HSE run on Li2HgSiS3Te (space group Cm) finished: calculated band gap = 2.03 eV
DFT-LDA run on PtB (100) (space group I4/mmm, tetragonal), 9.5 Å slab finished: calculated band gap = 0.00 eV
HSE run on KPuSnS3 (space group P21/m, monoclinic) finished: calculated band gap = 1.75 eV
HSE run on Rb2BaZn2O4 (space group C2/m) finished: calculated band gap = 3.27 eV
DD-RSH-CAM run on AlPO4 (space group P42/mmc, tetragonal) finished: calculated band gap = 8.73 eV [observed: AlPO4 (phase not stated): optical gap 8.1 eV]
r²SCAN run on Tl2ZrBr6 (001) (space group C2/m, monoclinic), 12.2 Å slab finished: calculated band gap = 2.94 eV
sX-LDA run on Mg3CdZn2O6 (space group P3m1, trigonal) finished: calculated band gap = 1.93 eV
r²SCAN run on In2AlAs2Sb (space group P-3m1, trigonal), (0001) in-plane biaxial strain of -0.5% finished: calculated band gap = 0.00 eV
HSE run on Ra2NpAmO6 (space group Fm-3m, cubic) finished: calculated band gap = 2.46 eV
HSE run on C12H11Cl2MnN5O (space group Cc, monoclinic) finished: calculated band gap = 2.55 eV
GGA-PBEsol run on MgTe (space group P3m1, trigonal) finished: calculated band gap = 2.35 eV [observed: MgTe (phase not stated): band gap 3.49 eV]
HSE run on Bi2MnSe4 (space group C2/m, monoclinic) finished: calculated band gap = 1.46 eV